Computed values

When TiH₂(112) [I4/mmm] on TiO₂(100) [P4₂/mnm] is calculated with r2SCAN+rVV10 (remark: this method failed a lab check: work of separation), the work of separation is 2.25 J/m².

We ran r²SCAN on orthorhombic RuCuF₇ (space group Imma, No. 74) and found that its isochoric specific heat at 298 K is 0.614 J/(g K).

We ran r²SCAN on an orthorhombic ordered MgSe₀.₅S₀.₅(120) slab (space group Pna2₁, No. 33) and found that its surface energy is 0.56 J/m².

We ran r²SCAN on cubic Al₂CoTa₃C (space group Fd3̄m, No. 227) and found that its resistivity at 300 K is 59.0 μΩ cm.

When Nb₃Te(100) [Pm3̄n] on NbAu₂(112̄0) [P6/mmm] is calculated with r2SCAN+rVV10, the work of separation is 3.49 J/m², the shortest distance across is 2.52 Å and the contact potential is -1.43 eV.

When InCu2SnBi (space group C2/m) is calculated with r2SCAN+SOC, the calculated band gap is 0.00 eV.

We ran HSE12s+SOC on orthorhombic dizinc titanate (space group Imma, No. 74) (in the Zn₂HfO₄ lattice) and found that its calculated band gap is 3.75 eV. When unstrained Zn2TiO4 (cubic inverse spinel, Fd-3m) is measured, the optical gap is 3.56 eV (direct Tauc plot, phase assigned within multiphase powder, diffuse reflectance Tauc plot).

When MnRhPt6 (space group P4/mmm) is calculated with r²SCAN, the states at Fermi level with spin-orbit coupling is 1.19 per eV per atom and the cohesive energy with spin-orbit coupling is 5.16 eV/atom.